DFT results

crystal  symmetry  method  result  experiment
smithsonite (ZnCO3)  R-3c  r²SCAN shifted to the HSE06 gap  long-wavelength limit of the optical refractive index n_∞ 1.76; high-frequency dielectric constant 3.10; RI at 589 nm 1.78; optical anisotropy Δn in the long-wavelength limit 0.206; optical birefringence at 589 nm 0.216; Abbe number 61  refractive index 1.7, size of the birefringence 0.228 (smithsonite, at 589 nm)
cesium strontium bromide CsSrBr3  Pnma  r²SCAN+rVV10 shifted to the HSE06 gap  long-wavelength limit of the optical refractive index n_∞ 1.69; high-frequency dielectric constant 2.86; RI at 589 nm 1.72; optical anisotropy Δn in the long-wavelength limit 0.004; optical birefringence at 589 nm 0.005; Abbe number 37  -
AgPN2  I-42d  r²SCAN shifted to the HSE06 gap  long-wavelength limit of the optical refractive index n_∞ 2.25; high-frequency dielectric constant 5.07; RI at 589 nm 2.30; optical anisotropy Δn in the long-wavelength limit 0.037; optical birefringence at 589 nm 0.042; Abbe number 34  -
anti-Ruddlesden-Popper Sr4Sb2O  I4/mmm  r²SCAN+rVV10 shifted to the HSE06 gap  long-wavelength limit of the optical refractive index n_∞ 2.69; high-frequency dielectric constant 7.24; RI at 589 nm 3.14; optical anisotropy Δn in the long-wavelength limit 0.081; optical birefringence at 589 nm 0.102; direct absorption onset at α = 1 μm⁻¹ 1.70 eV  -
lithium cerium lutetium fluoride Li2CeLuF8  I-4  r²SCAN+U shifted to the HSE06 gap  long-wavelength limit of the optical refractive index n_∞ 1.48; high-frequency dielectric constant 2.20; RI at 589 nm 1.49; optical anisotropy Δn in the long-wavelength limit 0.015; optical birefringence at 589 nm 0.016; Abbe number 110  -
potassium cerium scandium sulfide K2CeSc2S6  C2/m  r²SCAN+rVV10 shifted to the HSE06 gap  long-wavelength limit of the optical refractive index n_∞ 2.26; high-frequency dielectric constant 5.10; RI at 589 nm 2.42; optical anisotropy Δn in the long-wavelength limit 0.241; optical birefringence at 589 nm 0.345; direct absorption onset at α = 1 μm⁻¹ 2.82 eV  -
sodium calcium neptunium oxide NaCa2NpO6  R3  r²SCAN shifted to the HSE06 gap  long-wavelength limit of the optical refractive index n_∞ 1.95; high-frequency dielectric constant 3.80; RI at 589 nm 2.01; optical anisotropy Δn in the long-wavelength limit 0.027; optical birefringence at 589 nm 0.029; Abbe number 21  -
C32H30O8S2  P-1  r²SCAN+rVV10 shifted to the HSE06 gap  long-wavelength limit of the optical refractive index n_∞ 2.00; high-frequency dielectric constant 3.98; RI at 589 nm 1.98; optical anisotropy Δn in the long-wavelength limit 0.645; optical birefringence at 589 nm 1.024; direct absorption onset at α = 1 μm⁻¹ 1.16 eV  -
cesium titanium iodide CsTiI3  C2/c  r²SCAN+U+rVV10 shifted to the HSE06 gap  long-wavelength limit of the optical refractive index n_∞ 2.00; high-frequency dielectric constant 4.02; RI at 589 nm 2.08; optical anisotropy Δn in the long-wavelength limit 0.034; optical birefringence at 589 nm 0.045; direct absorption onset at α = 1 μm⁻¹ 2.70 eV  -
potassium beryllium actinium fluoride KBeAcF6  P2_1/m  r²SCAN shifted to the HSE06 gap  long-wavelength limit of the optical refractive index n_∞ 1.45; high-frequency dielectric constant 2.11; RI at 589 nm 1.46; optical anisotropy Δn in the long-wavelength limit 0.010; optical birefringence at 589 nm 0.011; Abbe number 110  -
Ta2O5  Pmma  r²SCAN shifted to the HSE06 gap  long-wavelength limit of the optical refractive index n_∞ 2.20; high-frequency dielectric constant 4.85; RI at 589 nm 2.27; optical anisotropy Δn in the long-wavelength limit 0.315; optical birefringence at 589 nm 0.368; Abbe number 24  Ta2O5 (phase not stated): refractive index 2.28 (at 400 nm), electronic permittivity 4.84 (from refractive index squared)
potassium thulium telluride KTmTe2  R-3m  r²SCAN+rVV10 shifted to the HSE06 gap  long-wavelength limit of the optical refractive index n_∞ 2.47; high-frequency dielectric constant 6.11; RI at 589 nm 2.72; optical anisotropy Δn in the long-wavelength limit 0.162; optical birefringence at 589 nm 0.272; direct absorption onset at α = 1 μm⁻¹ 3.12 eV  -
Li2AgBiCl6  R3  r²SCAN shifted to the HSE06 gap  long-wavelength limit of the optical refractive index n_∞ 1.95; high-frequency dielectric constant 3.78; RI at 589 nm 2.00; optical anisotropy Δn in the long-wavelength limit 0.025; optical birefringence at 589 nm 0.027; Abbe number 23  -
lithium niobium chloride LiNb6Cl19  Pmma  r²SCAN+rVV10 shifted to the HSE06 gap  long-wavelength limit of the optical refractive index n_∞ 2.34; high-frequency dielectric constant 5.46; RI at 589 nm 2.18; optical anisotropy Δn in the long-wavelength limit 0.301; optical birefringence at 589 nm 0.174; direct absorption onset at α = 1 μm⁻¹ 1.76 eV  -
CoBe4Ga intermetallic  F-43m  r²SCAN shifted to the HSE06 gap  long-wavelength limit of the optical refractive index n_∞ 5.27; high-frequency dielectric constant 27.7; RI at 589 nm 4.38; direct absorption onset at α = 1 μm⁻¹ 1.02 eV; calculated onset energy in excess of the band gap E_g 0.91 eV; direct absorption onset at α = 10 μm⁻¹ 1.13 eV  -
GeVO4  Cmmm  r²SCAN+U shifted to the HSE06 gap  long-wavelength limit of the optical refractive index n_∞ 2.28; high-frequency dielectric constant 5.21; RI at 589 nm 2.38; optical anisotropy Δn in the long-wavelength limit 0.173; optical birefringence at 589 nm 0.197; Abbe number 15  -